DFT results

| crystal | space group | theory | result |
|---|---|---|---|
| MnH₁₀C₈O₁₂ | P-1 | r2SCAN+U+rVV10 | cell volume 285.2 Å³; number of formula units Z 1 |
| Al₂As₂InSb | Imm2 | N12 | cell volume 312.5 Å³; number of atoms in the cell 12 |
| Ba₂F₆Mg | P-3m1 | DFT (r2SCAN) | cell volume 128.5 Å³; number of formula units Z 1; volume per atom 14.27 Å³ |
| thorium tungstate | I-4 | rev-vdW-DF2 | cell volume 320.1 Å³; number of formula units Z 2 |
| Cl₂I₂Nb | Immm | r2SCAN+rVV10 | cell volume 602.4 Å³; number of formula units Z 4; volume per atom 30.12 Å³ |
| zinc blende GeSi | - | PET-OMat-S (machine-learned potential) | cell volume 175.6 Å³; number of formula units Z 4 |
| barium disilicide | I4₁/amd | r2SCAN-L | cell volume (Z = 4) 307.5 Å³ |
| AuCd₂Pb₂Pt | F222 | DFT (PBE) | cell volume (24 atoms) 561.8 Å³; volume per atom 23.41 Å³ |
| TiSi3O8 | P2 | hybrid DFT (HSE06) | cell volume 518.4 Å³; number of formula units Z 3 |
| mohite (dicopper tin trisulfide) | - | DFT (PBEsol) | cell volume (24 atoms) 469.2 Å³ |
| ferroferric oxide | Imma | r2SCAN+U | cell volume 300.7 Å³; number of formula units Z 4 |
| Ge₂Ta₂TiZr | I4mm | hybrid DFT (HSE06) | cell volume 213.5 Å³; number of formula units Z 2; volume per atom 17.79 Å³ |
| CoFe₃Pt₄ | C2/m | EAM (force field) | cell volume 205.4 Å³; number of atoms in the cell 16 |
| HfZrMo2N4 | P-6m2 | PET-OMat-S (machine-learned potential) | cell volume 176.4 Å³; number of formula units Z 2; volume per atom 11.03 Å³ |
| MoTa₄Ti | P-1 | PET-MAD-S 1.6 (machine-learned potential) | cell volume 105.5 Å³; number of formula units Z 1 |
| orthorhombic BaCu₂S₂ | - | r2SCAN+rVV10 | cell volume (Z = 4) 378.8 Å³ |
| NbS₂Se₆W₃ | P3m1 | PBE+D3(BJ) | cell volume 233.6 Å³; number of atoms in the cell 12; volume per atom 19.47 Å³ |
| zinc metasilicate | Pmn2₁ | DFT (PBE) | cell volume 141.9 Å³; number of atoms in the cell 10 |
| Sc₆SiZn₅ | Cmmm | DFT (r2SCAN) | cell volume (24 atoms) 439.8 Å³ |
| tetragonal inverse spinel zinc germanate | - | DFT (r2SCAN) | cell volume 290.9 Å³; number of atoms in the cell 28 |
| MgCdZn3Se5 | R3m | PET-MAD-S 1.6 (machine-learned potential) | cell volume (hexagonal axes) 738.5 Å³; number of formula units Z 3 |
| antimony(III) oxide | P2₁/c | MACE-MPA-0+D3(BJ) (machine-learned potential) | cell volume (20 atoms) 342.2 Å³ |
| Mn₃S₁₆Ta₈ | Pmna | r2SCAN+rVV10 | cell volume 965.5 Å³; number of atoms in the cell 54 |
| C₈H₆N₂O₃S | P2₁2₁2₁ | r2SCAN+rVV10 | cell volume 820.8 Å³; number of formula units Z 4 |
| lanthanum triiodide | R-3c | DFT (r2SCAN) | cell volume (hexagonal axes) 1144 Å³; number of formula units Z 6; volume per atom 47.66 Å³ |
| Cd₃Cs₂Te₄ | Ibam | DFT (r2SCAN) | cell volume (Z = 4) 1419 Å³ |
| FHgRb | P4/nmm | r2SCAN+rVV10 | cell volume 150.4 Å³; number of formula units Z 2 |
| Ge₃Hf₃N₈ | R3 | PET-OMat-S (machine-learned potential) | cell volume (hexagonal axes, 42 atoms) 573.1 Å³ |
| Ba2Ag3Se2Te2 | I4/mmm | PET-OMAD-S (machine-learned potential) | cell volume 519.7 Å³; number of atoms in the cell 18 |
| K₂SiTe₄Zn | I-42m | N12 | cell volume 504.6 Å³; number of atoms in the cell 16 |
| Zr2N2O | C2/m | r2SCAN+D3(BJ)-ATM | cell volume 278.0 Å³; number of atoms in the cell 20; volume per atom 13.90 Å³ |
| KNiBr3 | P63/mmc | r2SCAN+U+rVV10 | cell volume (10 atoms) 276.1 Å³ |